compound & space group & functional & result \\
\hline
PtTe5 & No. 164 & r²SCAN & conventional cell volume (6 atoms) 187.6 Å³; volume per atom 31.27 Å³ \\
In3Ga3As2P3Sb & No. 6 & PET-OMat-S (machine-learned potential) & cell volume V (Z = 1) 313.0 Å³ \\
τ-boride Sc2Ni21B6 & - & r²SCAN & cell volume V (116 atoms) 1144 Å³ \\
2H-copper(I) ferrite & No. 194 & r²SCAN & unit cell volume 90.56 Å³; number of atoms in the cell 8; volume per atom 11.32 Å³ \\